Computed values

Formula; Space group; Method; Result
hexagonal lead(II) telluride (PbTe); P6_3/mmc; PET-MAD-S 1.6 (machine-learned potential); "unit cell volume 141.8 Å³; number of formula units Z 2"
tetragonal HfTaO4; P-4m2; MACE-MPA-0 (machine-learned potential); "conventional cell volume (Z = 1) 65.66 Å³; volume per atom 10.94 Å³"